DFT results

[DFT-r2SCAN] ordered Ba0.5Ca0.5F (R-3m, rhombohedral): rms displacement along one axis at 0 K (Ba) = 0.041 Å, rms displacement along one axis at 0 K (Ca) = 0.059 Å, rms displacement along one axis at 0 K (F) = 0.068 Å
[r2SCAN+rVV10] Ca5SnSe6 (C2/m, monoclinic): rms displacement along one axis at 0 K (Ca) = 0.052 Å, rms displacement along one axis at 0 K (Sn) = 0.043 Å, rms displacement along one axis at 0 K (Se) = 0.044 Å
[r2SCAN+rVV10] CaLa2Se4 (P2/m, monoclinic): rms displacement along one axis at 0 K (Ca) = 0.054 Å, rms displacement along one axis at 0 K (La) = 0.038 Å, rms displacement along one axis at 0 K (Se) = 0.045 Å
[DFT-r2SCAN] cupric metaphosphate (C2/c, monoclinic): rms displacement along one axis at 0 K (Cu) = 0.043 Å, rms displacement along one axis at 0 K (P) = 0.041 Å, rms displacement along one axis at 0 K (O) = 0.062 Å
[r2SCAN+rVV10] ordered Mg0.5Zn0.5Se (I-42d, tetragonal): rms displacement along one axis at 0 K (Mg) = 0.060 Å, rms displacement along one axis at 0 K (Zn) = 0.049 Å, rms displacement along one axis at 0 K (Se) = 0.044 Å
[r2SCAN+rVV10] bismuthyl nitrate (Pcca, orthorhombic): rms displacement along one axis at 0 K (Bi) = 0.033 Å, rms displacement along one axis at 0 K (N) = 0.056 Å, rms displacement along one axis at 0 K (O) = 0.070 Å
[DFT-r2SCAN] Ca2P2S6 (P21/c): rms displacement along one axis at 0 K (Ca) = 0.059 Å, rms displacement along one axis at 0 K (P) = 0.047 Å, rms displacement along one axis at 0 K (S) = 0.056 Å
[DFT-r2SCAN] Mg2GaTaN4 (Pmn21, orthorhombic): rms displacement along one axis at 0 K (Mg) = 0.050 Å, rms displacement along one axis at 0 K (Ga) = 0.037 Å, rms displacement along one axis at 0 K (Ta) = 0.027 Å, rms displacement along one axis at 0 K (N) = 0.051 Å
[DFT-r2SCAN] PrMn2Si2 (I4/mmm): rms displacement along one axis at 0 K (Pr) = 0.034 Å, rms displacement along one axis at 0 K (Mn) = 0.044 Å, rms displacement along one axis at 0 K (Si) = 0.049 Å
[DFT-r2SCAN] Ca5Si2N6 (C2/c, monoclinic): rms displacement along one axis at 0 K (Ca) = 0.050 Å, rms displacement along one axis at 0 K (Si) = 0.041 Å, rms displacement along one axis at 0 K (N) = 0.057 Å
[r2SCAN+rVV10] chalcopyrite LiGaTe2 (I-42d): rms displacement along one axis at 0 K (Li) = 0.095 Å, rms displacement along one axis at 0 K (Ga) = 0.047 Å, rms displacement along one axis at 0 K (Te) = 0.044 Å
[r2SCAN+U] Fe2WO6 (Pbcn, orthorhombic): rms displacement along one axis at 0 K (Fe) = 0.039 Å, rms displacement along one axis at 0 K (W) = 0.027 Å, rms displacement along one axis at 0 K (O) = 0.053 Å
[r2SCAN+U] Zn2CrV3O8 (R-3): rms displacement along one axis at 0 K (Zn) = 0.040 Å, rms displacement along one axis at 0 K (Cr) = 0.036 Å, rms displacement along one axis at 0 K (V) = 0.038 Å, rms displacement along one axis at 0 K (O) = 0.051 Å
[DFT-r2SCAN] Ba7Rh(BO3)6 (R-3, rhombohedral): rms displacement along one axis at 0 K (Ba) = 0.039 Å, rms displacement along one axis at 0 K (Rh) = 0.032 Å, rms displacement along one axis at 0 K (B) = 0.055 Å, rms displacement along one axis at 0 K (O) = 0.062 Å
[DFT-r2SCAN] Cu2MgSe2 (R-3m): rms displacement along one axis at 0 K (Cu) = 0.057 Å, rms displacement along one axis at 0 K (Mg) = 0.062 Å, rms displacement along one axis at 0 K (Se) = 0.042 Å
[DFT-r2SCAN] CuScSnS4 (Imma): rms displacement along one axis at 0 K (Cu) = 0.052 Å, rms displacement along one axis at 0 K (Sc) = 0.049 Å, rms displacement along one axis at 0 K (Sn) = 0.038 Å, rms displacement along one axis at 0 K (S) = 0.050 Å
[r2SCAN+U] Ba2MnTaO6 (I4/mmm, tetragonal): rms displacement along one axis at 0 K (Ba) = 0.034 Å, rms displacement along one axis at 0 K (Mn) = 0.038 Å, rms displacement along one axis at 0 K (Ta) = 0.026 Å, rms displacement along one axis at 0 K (O) = 0.057 Å
[DFT-r2SCAN] tetragonal MnFeAs: rms displacement along one axis at 0 K (Mn) = 0.047 Å, rms displacement along one axis at 0 K (Fe) = 0.043 Å, rms displacement along one axis at 0 K (As) = 0.039 Å
[r2SCAN+U] MgFeF4 (Cmmm, orthorhombic): rms displacement along one axis at 0 K (Mg) = 0.051 Å, rms displacement along one axis at 0 K (Fe) = 0.042 Å, rms displacement along one axis at 0 K (F) = 0.063 Å
[DFT-r2SCAN] Cu4CdZnSn2S8 (P-42m, tetragonal): rms displacement along one axis at 0 K (Cu) = 0.054 Å, rms displacement along one axis at 0 K (Cd) = 0.045 Å, rms displacement along one axis at 0 K (Zn) = 0.049 Å, rms displacement along one axis at 0 K (Sn) = 0.038 Å, rms displacement along one axis at 0 K (S) = 0.051 Å
[r2SCAN+rVV10] Ba3GeS5 (Pnma, orthorhombic): rms displacement along one axis at 0 K (Ba) = 0.042 Å, rms displacement along one axis at 0 K (Ge) = 0.040 Å, rms displacement along one axis at 0 K (S) = 0.058 Å
[DFT-r2SCAN] Y(ClO4)3 (P63/m, hexagonal): rms displacement along one axis at 0 K (Y) = 0.041 Å, rms displacement along one axis at 0 K (Cl) = 0.046 Å, rms displacement along one axis at 0 K (O) = 0.071 Å
[r2SCAN+rVV10] BaMg2Sb2 (I4/mmm, tetragonal): rms displacement along one axis at 0 K (Ba) = 0.048 Å, rms displacement along one axis at 0 K (Mg) = 0.060 Å, rms displacement along one axis at 0 K (Sb) = 0.042 Å
[DFT-r2SCAN] BaZn(BO3)F (P-6, hexagonal): rms displacement along one axis at 0 K (Ba) = 0.038 Å, rms displacement along one axis at 0 K (Zn) = 0.043 Å, rms displacement along one axis at 0 K (B) = 0.053 Å, rms displacement along one axis at 0 K (O) = 0.061 Å, rms displacement along one axis at 0 K (F) = 0.078 Å
[DFT-r2SCAN] thiospinel CuRh2S4: rms displacement along one axis at 0 K (Cu) = 0.046 Å, rms displacement along one axis at 0 K (Rh) = 0.035 Å, rms displacement along one axis at 0 K (S) = 0.046 Å
[DFT-r2SCAN] strontium monouranate (R-3m, rhombohedral): rms displacement along one axis at 0 K (Sr) = 0.037 Å, rms displacement along one axis at 0 K (U) = 0.025 Å, rms displacement along one axis at 0 K (O) = 0.056 Å
[DFT-r2SCAN] ordered Mg0.5Cd0.5S (R-3m, rhombohedral): rms displacement along one axis at 0 K (Mg) = 0.060 Å, rms displacement along one axis at 0 K (Cd) = 0.042 Å, rms displacement along one axis at 0 K (S) = 0.053 Å
[DFT-r2SCAN] sodium metagallate (R-3m, rhombohedral): rms displacement along one axis at 0 K (Na) = 0.057 Å, rms displacement along one axis at 0 K (Ga) = 0.035 Å, rms displacement along one axis at 0 K (O) = 0.052 Å
[DFT-r2SCAN] α-Ga4GeO8: rms displacement along one axis at 0 K (Ga) = 0.035 Å, rms displacement along one axis at 0 K (Ge) = 0.033 Å, rms displacement along one axis at 0 K (O) = 0.052 Å
[DFT-r2SCAN] Li4Ca3Si2N6 (C2/m): rms displacement along one axis at 0 K (Li) = 0.077 Å, rms displacement along one axis at 0 K (Ca) = 0.051 Å, rms displacement along one axis at 0 K (Si) = 0.041 Å, rms displacement along one axis at 0 K (N) = 0.055 Å
[DFT-r2SCAN] CaScGaS4 (Imma, orthorhombic): rms displacement along one axis at 0 K (Ca) = 0.050 Å, rms displacement along one axis at 0 K (Sc) = 0.048 Å, rms displacement along one axis at 0 K (Ga) = 0.042 Å, rms displacement along one axis at 0 K (S) = 0.052 Å
[r2SCAN+U+rVV10] Rb3W2Cl9 (P63/mmc, hexagonal): rms displacement along one axis at 0 K (Rb) = 0.059 Å, rms displacement along one axis at 0 K (W) = 0.037 Å, rms displacement along one axis at 0 K (Cl) = 0.063 Å